AFQMC on the volume (with the RPA's size correction) gives Mg2SnSiN4 in I-42m an auxiliary-field QMC bulk modulus B of 163.3 GPa, an AFQMC atomic volume of 12.07 Å^3/atom and an AFQMC volume correction of 0.1 %.
AFQMC on the volume (with the RPA's size correction and r2SCAN's curve) gives elpasolite Rb₂NaAlF₆ in Fm-3m an auxiliary-field QMC bulk modulus B of 56 GPa and an AFQMC atomic volume of 13.98 Å^3/atom.